Computed values

## Li1 Mn1 O4 Rh1 in P4122
DFT-HSE06 results
cell volume V (28 atoms): 283.4 Å³
volume per atom: 10.12 Å³

## C2 I1 Y3 in P-3m1
DFT-PBE results
unit cell volume (6 atoms): 126.1 Å³
volume per atom: 21.02 Å³